First-principles data

According to r²SCAN+rVV10, triclinic C14H17IO3 (P-1) has an EFG tensor eigenvalue Vzz for I of 108 ×10²¹ V/m², an I quadrupolar asymmetry parameter ηQ of 0.13, an I quadrupolar coupling magnitude of 1800 MHz and a max. NQR freq. (I) of 538 MHz.
According to r²SCAN+rVV10, monoclinic La6As5P (C2/m) has a NN La–P separation of 3.05 Å and a NN La–As separation of 3.07 Å.